DFT results

[r²SCAN+rVV10] beta-Zr2N2S: unit cell volume = 144.8 Å³, number of atoms in the cell = 10
[r²SCAN+rVV10] ordered Hg0.25Cd0.75S (P-43m): volume of the unit cell = 201.2 Å³, number of atoms in the cell = 8
[PBE+U] Ir2MnF12 (I-42d): unit cell volume (60 atoms) = 985.8 Å³, volume per atom = 16.43 Å³
[r2SCAN] BaMg2Sb2 (I4/mmm): volume of the conventional unit cell (10 atoms) = 309.8 Å³